Calculated properties

YNb2Ru3 (110) in P4/mmm, No. 123, slab thickness = 4.4 Å
functional: GGA-PBEsol
work function: 4.03 eV

VMo4 in C2/m, No. 12
functional: r²SCAN
interband ε2 (3 eV): 25
interband ε2 (5 eV): 17